Crystal & Symmetry & Case & measured & Method & Remark & Result \\
\hline
Ba$_3$Mn$_2$O$_8$ (barium hypomanganate) & No. 166 & - & density 5.25 g/cm³ & r2SCAN+U & - & hull distance 0.0 meV/atom; ρ 5.33 g cm⁻³ \\
AuGeSiP$_3$ & No. 8 & - & - & DFT-r2SCAN & - & Drude plasma energy ħΩ_p 1.03 eV; √⟨v_F²⟩ 2.79 ×10⁵ m/s; ρ$_0$ × λ 148 ×10⁻¹⁶ Ω m²; ω$_p$,min 0.52 eV; max. plasma freq. 1.55 eV; product of resistivity and electron mean free path along the most favourable axis 70.3 ×10⁻¹⁶ Ω m² \\
Ba$_2$TiSnO$_6$ & No. 225 & N$_\text{O}$ center & - & r2SCAN with HSE06 band edges & - & number of unpaired electrons in the +1 charge state 2; number of unpaired electrons in the 0 charge state 1; number of unpaired electrons in the -1 charge state 0.00 \\
LiZnGe & P-6m2 & - & - & r2SCAN+rVV10 & - & equilibrium crystal shape (ECS) elongation 1; ECS flatness 1.4; percentage of total facet area from the dominant form in the equilibrium morphology 35 %; surface energy weighted by Wulff facet area fractions 0.88 J m⁻²; energy of formation of a 5 nm nanocrystal -0.151 eV/atom; sphericity of the Wulff shape 0.91 \\
Ba$_2$CrO$_3$F & No. 129 & - & - & r2SCAN+U & - & magnetic moment 0.0 μB per atom \\
CrPa(PO$_4$)$_2$ & No. 12 & - & - & r2SCAN+U & - & hole effective mass along the b axis 5.9 m_0 \\
CdZn$_2$S$_3$ & No. 44 & - & - & DFT-HSE06 & - & calculated minimum vertical band gap 2.876 eV \\
GaAsO$_4$·H$_2$O & No. 15 & - & - & DFT-r2SCAN & - & ⟨V$_{Bader}$⟩(Ga) 7.1 Å³; ⟨V$_{Bader}$⟩(H) 1.4 Å³; ⟨V$_{Bader}$⟩(As) 7.4 Å³; ⟨V$_{Bader}$⟩(O) 14.6 Å³ \\
FeNb$_{11}$O$_{12}$ & No. 139 & - & - & r2SCAN+U & - & E$_f$ -2.2 eV/atom \\
Ta$_4$AuC$_2$P & No. 187 & - & - & DFT-r2SCAN & - & Fermi-level density of states 0.36 per eV per atom \\
NaGeO$_6$I & No. 149 & biaxially strained by -1% in the (0001) plane & - & sX-LDA & - & calculated VBM–CBM gap 5.5 eV \\
ZrAgB & No. 160 & - & - & DFT-r2SCAN & - & Zr 4d orbital occupancy per atom 3.0; normalized first moment of the occupied Zr 4d projected density of states about E$_F$ -2.54 eV; Ag 4d orbital occupancy per atom 9.8; normalized first moment of the occupied Ag 4d projected density of states about E$_F$ -4.90 eV; B 2p orbital occupancy per atom 2.5; normalized first moment of the occupied B 2p projected density of states about E$_F$ -4.66 eV \\
Nb2Ga2GeSi & Pm & - & - & DFT-r2SCAN & - & G 107 GPa; modulus of elasticity 259 GPa \\
V$_6$NiSb & No. 200 & - & - & r2SCAN + spin-orbit coupling & - & vanadium orbital moment m$_{orb}$ for S ∥ a -0.005 Bohr magnetons; nickel orbital moment m$_{orb}$ for S ∥ a 0.033 Bohr magnetons \\
Sr$_4$Au$_2$N & No. 139 & - & - & DFT-r2SCAN & - & electric field gradient (EFG) V$_{zz}$ at nitrogen nuclei 1.33 ×10²¹ V/m²; EFG asymmetry parameter η at the N site 0.00; N quadrupolar coupling constant C$_Q$ (absolute value) 0.659 MHz; highest N NQR frequency 0.494 MHz \\
CoPdIrO6 & P-31c & - & - & DFT-HSE06 & - & size of the largest magnetic moment inside any cobalt atomic sphere 2.56 Bohr magnetons; size of the largest magnetic moment inside any iridium atomic sphere 1.11 Bohr magnetons; size of the largest magnetic moment inside any oxygen atomic sphere 0.18 Bohr magnetons \\
SeO2 & Pmc21 & -0.75% biaxial strain in the (100) plane & unstrained SeO2 (P42/mbc): refractive index 1.76 (at 589 nm) & HSE06+BSE & - & binding energy E$_b$ of the lowest-energy direct exciton 1.205 eV; spectral position of the lowest-energy bright exciton 4.293 eV; strong-absorption onset (α = 10 μm⁻¹) 4.120 eV; power reflection coefficient at 589 nm 13.16 %; refractive index n (λ = 589 nm) 2.139 \\
α-Sr$_2$CrO$_4$ & No. 139 & - & - & GW (G₀W₀@r2SCAN) & - & QP renormalization factor Z$_{VBM}$ 0.69; Z$_{CBM}$ 0.67 \\
Zn$_5$S$_3$SeTe & No. 160 & - & - & PET-OMat-S (machine-learned potential) & - & mean atomic volume 23 Å^3/atom \\
Sr$_4$VMoO$_8$ & No. 12 & - & - & r2SCAN+U shifted to the HSE06 gap & - & n (λ = 589 nm, E at 45° to c) 1.72; index of refraction for b-polarized light (589 nm) 2.15; index of refraction at 45° to the a-axis for a wavelength of 589 nm 2.46 \\
SrSnSiS4 & P21/m & - & - & DFT-r2SCAN & - & Sn 5s orbital occupancy per atom 1.9; occupied Sn 5s band center relative to the valence band maximum -4.87 eV; Sn 5p orbital occupancy per atom 1.5; Si 3p orbital occupancy per atom 2.3; S 3p orbital occupancy per atom 4.8; occupied S 3p band center relative to the valence band maximum -2.02 eV \\
AuHfN & No. 59 & - & - & DFT-r2SCAN & - & unscreened free-electron (Drude) plasma energy 4.16 eV; smallest principal Drude plasma energy ħω_p 2.13 eV; energy of the lowest-lying plasmon 13.98 eV; −ε′/ε″ (633 nm) 0.09; solar-weighted absorptance of an optically thick sample 51 % \\
Zr$_2$InN$_{0.5}$C$_{0.5}$ & No. 194 & random-alloy phase & - & DFT-r2SCAN & - & enthalpy of mixing -17.3 meV/atom; regular solution parameter Ω -0.277 eV per shared site; ρ 7.18 g cm⁻³; relative volume of mixing ΔV$_{mix}$/V$_{Vegard}$ 0.0 % \\
Pt$_2$P$_3$N & No. 4 & -1.5% [010] uniaxial strain & - & DFT-r2SCAN & - & strain energy 3.637 meV/atom; uniaxial normal stress (compression negative) -5.609 GPa \\
amorphous 47.1In$_2$O$_3$–26.5SnO$_2$–19.1ZnO–7.4SiO$_2$ (mol%) & - & - & - & r2SCAN+rVV10 & a learned potential made the glass & harmonic heat capacity at 100 K 0.170 J/(g K); harmonic heat capacity at 150 K 0.248 J/(g K); harmonic heat capacity at 200 K 0.307 J/(g K); harmonic heat capacity at 250 K 0.350 J/(g K); harmonic heat capacity at 300 K 0.382 J/(g K); harmonic heat capacity at 400 K 0.421 J/(g K) \\
Sc4CoRu3C8 & I-42m & at 3 GPa & - & DFT-r2SCAN & - & volume strain ε$_V$ -1.393 % \\
BaNi$_5$ & No. 191 & - & - & DFT-r2SCAN & - & Drude plasma energy ħΩ_p 3.71 eV; √⟨v_F²⟩ 3.06 ×10⁵ m/s; ρ$_0$ × λ 13.2 ×10⁻¹⁶ Ω m²; ω$_p$,min 3.57 eV; max. plasma freq. 3.96 eV; product of resistivity and electron mean free path along the most favourable axis 11.4 ×10⁻¹⁶ Ω m² \\
La$_2$Pt$_3$Zn$_4$In & No. 115 & - & - & N12 & - & DOS near E$_F$ (about ±0.4 eV) 0.586 states/eV per atom \\
Fe5Ge & P-3m1 & - & - & DFT-PBEsol & - & DOS near E$_F$ (about ±0.2 eV) 0.831 states/eV per atom; electron spin polarization in an energy window around E$_F$ -19.31 %; maximum site-projected spin moment 2.384 Bohr magnetons \\
Ta6Mo5Cr & Immm & - & - & DFT-r2SCAN & - & ⟨V$_{Bader}$⟩(Ta) 15.8 Å³; ⟨V$_{Bader}$⟩(Mo) 17.9 Å³; ⟨V$_{Bader}$⟩(Cr) 13.9 Å³ \\
GeSi15 & P1 & - & - & DFT-r2SCAN & - & Ge 4s orbital occupancy per atom 1.3; occupied Ge 4s band center relative to the valence band maximum -9.29 eV; Ge 4p orbital occupancy per atom 2.8; occupied Ge 4p band center relative to the valence band maximum -3.52 eV; Si 3p orbital occupancy per atom 2.8; occupied Si 3p band center relative to the valence band maximum -3.68 eV \\
Y$_5$Cu$_2$Bi & No. 140 & - & - & DFT-r2SCAN & - & G 21 GPa; modulus of elasticity 58 GPa \\